Computed values

| Compound | Symmetry | Theory | R(450 nm) [%] | R(550 nm) [%] | R(633 nm) [%] | R(650 nm) [%] |
|---|---|---|---|---|---|---|
| ordered Sr0.5Ca0.5 | Pmma | r²SCAN | 61 | 57 | 59 | 59 |
| Sc2Pd2Ge | C2/c | r²SCAN | 43 | 49 | 55 | 56 |
| Pt4B | P4/nmm | r²SCAN | 58 | 62 | 68 | 68 |
| Ir2NbSi | Cmcm | r²SCAN | 54 | 56 | 58 | 58 |